Calculated properties

crystal	space group	system	method	result
BaSrHfS4	Cmmm	+0.5% biaxial strain in the (001) plane	r2SCAN meta-GGA	total energy per atom referenced to zero strain 0.456 meV per atom; direction-averaged in-plane stress σ_ip (positive for tension) 0.543 GPa
PdAg5	Cmmm	-	r2SCAN meta-GGA	ΔH_f -0.05 eV/atom